First-principles data

In experiments on Mg1 O1 (Fm-3m), the surface electron affinity is 1 eV. At the HISS level, the Mg1 O1 (11-20) surface (space group P6_3mc, no. 186) (8.1 Å thin film) shows a conduction band minimum below the vacuum level of 1.82 eV.
According to HSE06, the (100) surface of RbH2PO2 (space group Pnma) (ending in H over RbPO2, from the bulk band edges) has a conduction band minimum below the vacuum level of 0.05 eV.
According to HSE06, the Mg1 O10 V4 (01-1) surface (space group P-1, no. 2) (top layer O (out of VO), then V (out of VO) and O, from the bulk band edges) has a conduction band minimum below the vacuum level of 5.87 eV.
At the r2SCAN level, the Ag2 Ba1 Cu1 O8 V2 (001) surface (space group P-1, no. 2) (top layer a half-occupied layer of Cu, then O, O, Ag, O, V, O and Ba, from the bulk band edges) shows a conduction band minimum below the vacuum level of 4.78 eV.
According to HSE06, the Bi10 O24 Se3 (100) surface (space group C2, no. 5) (top layer O, then Bi, from the bulk band edges) has a conduction band minimum below the vacuum level of 3.33 eV.
At the r2SCAN level, the (110) surface of AgGaS2 (space group Pna21) (ending in AgS over Ag, from the bulk band edges) shows a conduction band minimum below the vacuum level of 4.75 eV.
At the r2SCAN+D3(BJ) level, the Ag2 Cd1 Se1 Si1 Te3 (010) surface (space group Cm, no. 8) (4.4 Å thin film) shows a conduction band minimum below the vacuum level of 3.34 eV.
According to HSE06, the (010) surface of CsLiPbSe2 (space group C2/m) (9.0 Å film) has a conduction band minimum below the vacuum level of 1.41 eV.